First-principles data

When rhombohedral NiSe is calculated with r²SCAN (remark: the magnetic order is undecided), the max. atomic moment is 0.58 Bohr magnetons, the net magnetization is 0.00 T, the magnitude of the spin polarisation P at the Fermi energy is 0.00 % and the energetic preference for ferromagnetism over the lowest-lying alternative ordering is -5 meV per magnetic atom. When Ca6 Pt1 Rh2 [Immm, #71] is calculated with r²SCAN, the DOS at E_F with SOC is 0.57 per eV per atom and the cohesive energy including spin-orbit coupling is 3.55 eV per atom. We ran HSE on F_O in Ga2 O4 Zn1 [Imma, #74] (site multiplicity 8, Wyckoff letter h, frac. coords 0 0.01 0.24) and found that its trap level E_t − E_v (1+/0) is 3.34 eV and its trap depth E_c − E_t (1+/0) is 0.03 eV. When Cu2 Ga2 Pd1 [C2/m, #12] is calculated with r²SCAN, the unscreened free-electron (Drude) plasma energy is 7.14 eV, the minimum principal-axis bare plasma energy ħω_p,min is 6.16 eV, the energy of the lowest-lying plasmon is 15.79 eV, the −Re(ε)/Im(ε) at a wavelength of 633 nm is 0.63, the solar absorptance α_s (opaque) is 30 % and the luminous transmittance T_lum for a 10 nm thin film is 29 %. We ran r²SCAN on Mo1 O4 Tl2 [C2, #5] and found that its maximum longitudinal piezoelectric modulus e is 0.41 C/m², its longitudinal d_max is 15.2 pC/N, its largest shear piezoelectric modulus d is 23.5 pC/N, its hydrostatic d coefficient magnitude is 12.7 pC/N, its longitudinal piezoelectric g constant maximised over direction is 94.0 mV m/N and its largest squared thickness coupling factor is 2.9 %. We ran r²SCAN on Ba1 Sn2 Zn2 [P4/nmm, #129] and found that its upper limit of the phonon spectrum is 184 cm⁻¹, its phonon band centre is 104 cm⁻¹, its equivalent Debye temperature for the first phonon frequency moment is 199 K, its largest gap in the phonon spectrum is 21 cm⁻¹, its vibrational zero-point energy is 19.3 meV/atom and its c_v at 298 K is 0.241 J/g·K. We ran HSE on Be2 Cd2 Se3 Te1 [Pm, #6] and found that its calculated direct band gap is 1.538 eV. When Cu4 Ti3 [I4/mmm, #139] ((001)-plane biaxial strain: +1%) is calculated with r²SCAN, the lowest zone-center optical phonon frequency (negative if imaginary) is 114.9 cm⁻¹.